Simulation summary

With HSE06 with spin-orbit coupling, we obtain for α-PbO2-type GeO2 (Pbcn) an E_inv (HSE06, negative for inverted bands) of 3.90 eV, a HSE06+SOC band gap of 3.90 eV and a topological bandgap Eg,topo (HSE06) of 0.00 eV.